Calculated properties

compound & space group & system & functional & lowest zone-centre optic mode frequency (negative when imaginary) [cm-1] \\
\hline
BeZn₃Te₄ & P3m1 & - & SevenNet-0 (machine-learned potential) & 32.86 \\
PbO & I4/m & +3.6% shear, axes [100] and [001] & LDA & 27.46 \\
SnS₃ & P4/mmm & - & PET-OMat-S (machine-learned potential) & 76.59 \\
Ti₃Cu₄ & I4/mmm & ε_[001] = +1%, uniaxial & MACE-MPA-0 (machine-learned potential) & 106.0 \\